Sr<sub>2</sub>Au<sub>4</sub>ZnAgAl<sub>4</sub> in C2/m | DFT-PBEsol | conventional cell volume 492.4 Å³ | number of atoms in the cell 24
Y2Si in I4/mcm | DFT-r2SCAN | conventional cell volume 309.1 Å³ | number of formula units Z 4
Ga5AlN6 in R3 | DFT-PBEsol | conventional cell volume (hexagonal axes, Z = 3) 403.5 Å³ | volume per atom 11.21 Å³
WRu in Pm-3m | DFT-PBEsol | conventional cell volume 29.52 Å³ | number of atoms in the cell 2 | volume per atom 14.76 Å³